Calculated properties

At the PBEsol level, a neutral vacant Pd site in hafnium palladium phosphide HfPd2P2 in P-3m1 (30-atom cell, μi = μi(pure element)) shows a defect formation energy of 1.22 eV.